DFT-PBEsol predicts that YAuSn [#186] (on the lattice of YAuGe) has a resistivity times mean free path, ρλ (along c) of 52.91 10⁻¹⁶ Ω m².
PBEsol, harmonic predicts that half-Heusler TiPtGe (element: Ge) has a lowest optical phonon at Γ (negative if imaginary) by PBEsol of 199 cm⁻¹, a highest phonon at Γ without the LO shift by PBEsol of 247 cm⁻¹, a lowest phonon among the waves that double the cell (negative if imaginary) by PBEsol of 85 cm⁻¹, a most imaginary phonon (negative, or 0 if there is none) by PBEsol of 0 cm⁻¹, a top of the phonon spectrum by PBEsol of 300 cm⁻¹ and a mean phonon frequency by PBEsol of 190 cm⁻¹.
DFT (r2SCAN) gives Bi$_2$GaO$_6$ [#136] a density of 8.33 g/cm³, an energy above competing phases of 95 meV/atom, a cohesive energy of 3.94 eV/atom and a states at Fermi level of 0.27 per eV per atom.
hybrid DFT (HSE06) predicts that NaNbTe2 [P63/mmc] has a calculated least direct gap of 1.18 eV.
non-SCC DFTB (tight binding) gives BN [F-43m] (-1% biaxial strain in the (001) plane) a hole mass (harmonic mean over directions) of 0.631 m_e, an energy relative to the unstrained cell of 2.837 meV/atom and a mean in-plane stress, positive in tension of -7.320 GPa.
r2SCAN+U gives CsNiF$_6$ [#2] a formation energy of -1.65 eV/atom.
DFT-PBE gives Rh$_2$VAl [#225] a magnetic moment of 0.41 μB/atom.
r2SCAN+U predicts that CoF3 [Cmmm] has a formation energy of -2.10 eV/atom. As measured, CoF3 (R-3c) has a formation enthalpy of -187 kcal/mol (single crystal, 298 K).